DFT results

* AlPdMg$_5$ [P4/mmm, tetragonal]: r2SCAN V$_{zz}$ at the Al nucleus -0.61 ×10²¹ V/m², Al-site field-gradient asymmetry parameter 0.00, magnitude of e²qQ/h at the Al site 2.15 MHz, highest Al NQR frequency 0.645 MHz
* spinel CdY$_2$S$_4$: r2SCAN+rVV10 V$_{zz}$ at the Y nucleus -0.013 ×10²¹ V/m², Y-site field-gradient asymmetry parameter 0.00, V$_{zz}$ at the Cd nucleus 0.00 ×10²¹ V/m², V$_{zz}$ at the S nucleus 5.79 ×10²¹ V/m², S-site field-gradient asymmetry parameter 0.00, magnitude of e²qQ/h at the S site 9.71 MHz
* Sc4TaRu5 [P4/mmm]: r2SCAN V$_{zz}$ at the Ta nucleus 0.69 ×10²¹ V/m², Ta-site field-gradient asymmetry parameter 0.00, magnitude of e²qQ/h at the Ta site 53.2 MHz, highest Ta NQR frequency 11.4 MHz
* Mo$_2$VB$_2$ [P4/mbm, tetragonal]: r2SCAN V$_{zz}$ at the V nucleus -0.92 ×10²¹ V/m², V-site field-gradient asymmetry parameter 0.00, magnitude of e²qQ/h at the V site 1.15 MHz, highest V NQR frequency 0.247 MHz, V$_{zz}$ at the Mo nucleus -1.60 ×10²¹ V/m², Mo-site field-gradient asymmetry parameter 0.76
* In$_2$RhZr [I4/mmm, tetragonal]: r2SCAN V$_{zz}$ at the Zr nucleus 1.03 ×10²¹ V/m², Zr-site field-gradient asymmetry parameter 0.00, magnitude of e²qQ/h at the Zr site 4.38 MHz, highest Zr NQR frequency 1.31 MHz, V$_{zz}$ at the Rh nucleus -4.91 ×10²¹ V/m², Rh-site field-gradient asymmetry parameter 0.00
* In$_2$AgIrBa [P4/mmm, tetragonal]: r2SCAN V$_{zz}$ at the Ba nucleus 2.62 ×10²¹ V/m², Ba-site field-gradient asymmetry parameter 0.00, magnitude of e²qQ/h at the Ba site 15.0 MHz, highest Ba NQR frequency 7.49 MHz, V$_{zz}$ at the Ag nucleus -22.2 ×10²¹ V/m², Ag-site field-gradient asymmetry parameter 0.00
* SnCuMn$_2$Ge [Pmma, orthorhombic]: r2SCAN V$_{zz}$ at the Cu nucleus -2.11 ×10²¹ V/m², Cu-site field-gradient asymmetry parameter 0.92, magnitude of e²qQ/h at the Cu site 11.2 MHz, highest Cu NQR frequency 6.35 MHz, V$_{zz}$ at the Sn nucleus -19.7 ×10²¹ V/m², Sn-site field-gradient asymmetry parameter 0.24
* BaCaAg4In2 [R-3m]: r2SCAN V$_{zz}$ at the Ba nucleus -7.51 ×10²¹ V/m², Ba-site field-gradient asymmetry parameter 0.00, magnitude of e²qQ/h at the Ba site 42.9 MHz, highest Ba NQR frequency 21.4 MHz, V$_{zz}$ at the Ca nucleus -1.11 ×10²¹ V/m², Ca-site field-gradient asymmetry parameter 0.00
* Ni3GaTe2 [P63/mmc]: r2SCAN+rVV10 V$_{zz}$ at the Ga nucleus 16.0 ×10²¹ V/m², Ga-site field-gradient asymmetry parameter 0.00, magnitude of e²qQ/h at the Ga site 66.1 MHz, highest Ga NQR frequency 33.1 MHz, V$_{zz}$ at the Te nucleus -4.38 ×10²¹ V/m², Te-site field-gradient asymmetry parameter 0.00
* Au$_2$Pd$_9$Mo [P4/mmm, tetragonal]: r2SCAN V$_{zz}$ at the Mo nucleus 1.28 ×10²¹ V/m², Mo-site field-gradient asymmetry parameter 0.00, magnitude of e²qQ/h at the Mo site 0.678 MHz, highest Mo NQR frequency 0.204 MHz
* Pd$_2$RhCaB [P4/mmm, tetragonal]: r2SCAN V$_{zz}$ at the Pd nucleus -5.24 ×10²¹ V/m², Pd-site field-gradient asymmetry parameter 0.91, magnitude of e²qQ/h at the Pd site 83.6 MHz, highest Pd NQR frequency 22.5 MHz, V$_{zz}$ at the B nucleus -0.38 ×10²¹ V/m², B-site field-gradient asymmetry parameter 0.00
* Fe$_2$VTa [P4/mmm, tetragonal]: r2SCAN V$_{zz}$ at the Ta nucleus 2.75 ×10²¹ V/m², Ta-site field-gradient asymmetry parameter 0.00, magnitude of e²qQ/h at the Ta site 211 MHz, highest Ta NQR frequency 45.1 MHz, V$_{zz}$ at the V nucleus -0.20 ×10²¹ V/m², V-site field-gradient asymmetry parameter 0.00
* Mo$_2$LuO$_7$F [P2/c, monoclinic]: r2SCAN V$_{zz}$ at the Lu nucleus -8.09 ×10²¹ V/m², Lu-site field-gradient asymmetry parameter 0.29, magnitude of e²qQ/h at the Lu site 683 MHz, highest Lu NQR frequency 145 MHz, V$_{zz}$ at the Mo nucleus 11.2 ×10²¹ V/m², Mo-site field-gradient asymmetry parameter 0.87
* ordered ZnSn$_{0.5}$Si$_{0.5}$P$_2$ [I$\bar{4}$, tetragonal]: r2SCAN V$_{zz}$ at the Sn nucleus -1.27 ×10²¹ V/m², Sn-site field-gradient asymmetry parameter 0.00, V$_{zz}$ at the Si nucleus 0.22 ×10²¹ V/m², Si-site field-gradient asymmetry parameter 0.00, V$_{zz}$ at the P nucleus -5.91 ×10²¹ V/m², P-site field-gradient asymmetry parameter 0.85
* ZnRbIBr$_2$ [P2$_1$/m, monoclinic]: r2SCAN+rVV10 V$_{zz}$ at the Rb nucleus 2.27 ×10²¹ V/m², Rb-site field-gradient asymmetry parameter 0.21, magnitude of e²qQ/h at the Rb site 7.34 MHz, highest Rb NQR frequency 3.70 MHz, V$_{zz}$ at the Zn nucleus 10.5 ×10²¹ V/m², Zn-site field-gradient asymmetry parameter 0.13
* Al$_3$Au$_6$Sr [P1, triclinic]: r2SCAN V$_{zz}$ at the Sr nucleus 2.18 ×10²¹ V/m², Sr-site field-gradient asymmetry parameter 0.87, magnitude of e²qQ/h at the Sr site 16.1 MHz, highest Sr NQR frequency 2.51 MHz
* W2MnB2 [Immm]: r2SCAN V$_{zz}$ at the W nucleus -1.84 ×10²¹ V/m², W-site field-gradient asymmetry parameter 0.46, V$_{zz}$ at the Mn nucleus -1.54 ×10²¹ V/m², Mn-site field-gradient asymmetry parameter 0.94, magnitude of e²qQ/h at the Mn site 12.3 MHz, highest Mn NQR frequency 3.29 MHz
* Ga$_8$PtO$_8$ [Fm$\bar{3}$m, cubic]: r2SCAN V$_{zz}$ at the Pt nucleus 0.00 ×10²¹ V/m², V$_{zz}$ at the O nucleus 4.32 ×10²¹ V/m², O-site field-gradient asymmetry parameter 0.00, magnitude of e²qQ/h at the O site 2.67 MHz, highest O NQR frequency 0.802 MHz
* PuCuBaTe$_3$ [Cmcm, orthorhombic]: r2SCAN+rVV10 V$_{zz}$ at the Ba nucleus -2.67 ×10²¹ V/m², Ba-site field-gradient asymmetry parameter 0.67, magnitude of e²qQ/h at the Ba site 15.2 MHz, highest Ba NQR frequency 8.17 MHz, V$_{zz}$ at the Cu nucleus -0.91 ×10²¹ V/m², Cu-site field-gradient asymmetry parameter 0.58
* Cu$_2$YCa [P4/mmm, tetragonal]: r2SCAN V$_{zz}$ at the Cu nucleus -1.63 ×10²¹ V/m², Cu-site field-gradient asymmetry parameter 0.00, magnitude of e²qQ/h at the Cu site 8.70 MHz, highest Cu NQR frequency 4.35 MHz
* Ir$_3$RuCo [C2/m, monoclinic]: r2SCAN V$_{zz}$ at the Co nucleus -1.77 ×10²¹ V/m², Co-site field-gradient asymmetry parameter 0.46, magnitude of e²qQ/h at the Co site 17.9 MHz, highest Co NQR frequency 3.76 MHz, V$_{zz}$ at the Ru nucleus 0.78 ×10²¹ V/m²
* Yb2CoFeO6 [C2/m]: r2SCAN+U V$_{zz}$ at the Co nucleus 3.03 ×10²¹ V/m², Co-site field-gradient asymmetry parameter 0.59, magnitude of e²qQ/h at the Co site 30.8 MHz, highest Co NQR frequency 6.36 MHz, V$_{zz}$ at the Fe nucleus -1.33 ×10²¹ V/m², Fe-site field-gradient asymmetry parameter 0.24
* CsTaI6 [C2/c]: r2SCAN+rVV10 V$_{zz}$ at the Cs nucleus -0.38 ×10²¹ V/m², Cs-site field-gradient asymmetry parameter 0.55, magnitude of e²qQ/h at the Cs site 0.031 MHz, highest Cs NQR frequency 0.006 MHz, V$_{zz}$ at the Ta nucleus -1.73 ×10²¹ V/m², Ta-site field-gradient asymmetry parameter 0.86
* GaCrTiC [P$\bar{3}$m1, trigonal]: r2SCAN V$_{zz}$ at the Ti nucleus 2.20 ×10²¹ V/m², Ti-site field-gradient asymmetry parameter 0.00, magnitude of e²qQ/h at the Ti site 13.1 MHz, highest Ti NQR frequency 2.81 MHz, V$_{zz}$ at the Cr nucleus 1.30 ×10²¹ V/m², Cr-site field-gradient asymmetry parameter 0.00
* Ti3Rh4Zn [R-3m]: r2SCAN V$_{zz}$ at the Zn nucleus 0.46 ×10²¹ V/m², Zn-site field-gradient asymmetry parameter 0.00, magnitude of e²qQ/h at the Zn site 1.36 MHz, highest Zn NQR frequency 0.409 MHz
* PdCrV$_2$ [P4/mmm, tetragonal]: r2SCAN V$_{zz}$ at the V nucleus 1.33 ×10²¹ V/m², V-site field-gradient asymmetry parameter 0.00, magnitude of e²qQ/h at the V site 1.68 MHz, highest V NQR frequency 0.359 MHz, V$_{zz}$ at the Cr nucleus 2.26 ×10²¹ V/m², Cr-site field-gradient asymmetry parameter 0.00
* RhPd$_3$Bi$_2$O$_8$ [P$\bar{1}$, triclinic]: r2SCAN V$_{zz}$ at the Bi nucleus -31.9 ×10²¹ V/m², Bi-site field-gradient asymmetry parameter 0.51, magnitude of e²qQ/h at the Bi site 326 MHz, highest Bi NQR frequency 53.1 MHz, V$_{zz}$ at the Rh nucleus 4.86 ×10²¹ V/m², Rh-site field-gradient asymmetry parameter 0.73
* C$_8$H$_9$NO$_5$S [P$\bar{1}$, triclinic]: r2SCAN+rVV10 V$_{zz}$ at the N nucleus -6.95 ×10²¹ V/m², N-site field-gradient asymmetry parameter 0.17, magnitude of e²qQ/h at the N site 3.44 MHz, highest N NQR frequency 2.72 MHz, V$_{zz}$ at the S nucleus -23.1 ×10²¹ V/m², S-site field-gradient asymmetry parameter 0.87
* VNi7Sb2As2 [I4/mmm]: r2SCAN V$_{zz}$ at the V nucleus 2.98 ×10²¹ V/m², V-site field-gradient asymmetry parameter 0.00, magnitude of e²qQ/h at the V site 3.75 MHz, highest V NQR frequency 0.803 MHz, V$_{zz}$ at the Sb nucleus 4.68 ×10²¹ V/m², Sb-site field-gradient asymmetry parameter 0.00
* RhCa$_3$Ge$_3$ [Cmcm, orthorhombic]: r2SCAN V$_{zz}$ at the Rh nucleus -3.49 ×10²¹ V/m², Rh-site field-gradient asymmetry parameter 0.90
* AcNa$_9$Si$_4$S$_{12}$ [C2, monoclinic]: r2SCAN V$_{zz}$ at the Ac nucleus -9.37 ×10²¹ V/m², Ac-site field-gradient asymmetry parameter 0.22
* MoF$_5$ (molybdenum pentafluoride) [C2/c, monoclinic]: r2SCAN+U+rVV10 V$_{zz}$ at the Mo nucleus -20.4 ×10²¹ V/m², Mo-site field-gradient asymmetry parameter 0.64, magnitude of e²qQ/h at the Mo site 10.8 MHz, highest Mo NQR frequency 3.04 MHz